r²SCAN run on LaGe (lanthanum monogermanide) in No. 63 finished: unit-cell volume (8 atoms) = 216.2 Å³, volume per atom = 27.03 Å³